Computed values

Compound, Symmetry, System, Functional, Remark, Result
titanium cobalt boride TiCo3B, Pm-3m, -, DFT (PBEsol), -, longitudinal wave velocity of the polycrystalline aggregate 7.268 km s⁻¹; polycrystalline transverse sound velocity 3.966 km s⁻¹; Debye temperature (elastic) 602.6 K
In2SnSb2Te2, R-3m, NM calculation, r2SCAN meta-GGA, -, bulk elastic modulus 36 GPa
CaScTaIr2, I-4m2, "(100) surface, 8.7 Å film", r2SCAN+rVV10, -, surface energy γ 1.8 J/m^2
Y3RhO6, R-3, at 300 K, r2SCAN meta-GGA, -, lattice thermal conductivity (k_L) 12 W/m-K; κ_lat without phonon-isotope scattering 12 W/m-K; phonon thermal conductivity κ_ph in grains of size 100 nm 6.4 W/m-K; phononic thermal diffusivity 5.1 mm²/s; volumetric specific heat at constant volume 2.40 MJ/(m³ K); C_v-weighted anharmonic phonon linewidth as % of frequency 1.1
cesium beryllium antimonide Cs4BeSb2, R-3m, with the lattice vectors of Cs4BeAs2, DFT (PBEsol), -, calculated E_g 1.5 eV
lithium cerium fluoride Li6Ce4F19, I23, -, r2SCAN+U, -, n(Ce 5d) per atom summed over filled states 1.0; normalized first moment of the occupied Ce 5d projected density of states about E_F -5.51 eV; n(F 2p) per atom summed over filled states 5.6; normalized first moment of the occupied F 2p projected density of states about E_F -4.54 eV
BaZn2Si2O7, Cmcm, "lithium dopant on a zinc site, growth conditions most conducive to defect formation", r2SCAN with HSE06 band edges, further charges may be stable, formation energy (E_F = E_g/2) 0.55 eV
β-tin(II) tetraborate, -, -, r2SCAN meta-GGA, -, calculated direct gap E_g^dir 4.71 eV; calculated electronic band gap E_g with SOC included 4.01 eV
RbNdS2, R-3m, -, r2SCAN and r2SCAN+rVV10, -, highest longitudinal-optic (LO) polar mode frequency 287 cm⁻¹
Cu2CdGeTe2S2, C2, antimony dopant on a germanium site, r2SCAN with HSE06 band edges, -, (+/0) defect level above the top of the valence band 0.58 eV; (+/0) defect level below the bottom of the conduction band 0.46 eV; (0/-) defect level above the top of the valence band 0.91 eV; (0/-) defect level below the bottom of the conduction band 0.14 eV
YNiZn4, P-6m2, -, r2SCAN meta-GGA, -, G 52.7 GPa; Young's modulus 135 GPa; Poisson's ratio 0.28; theoretical density 7.19 g/cm^3; modulus of hydrostatic compression 104 GPa; universal anisotropy 0.07
ScBC, Cmcm, compare: mixture, DFT (PBEsol), -, PBEsol band gap 0.00 eV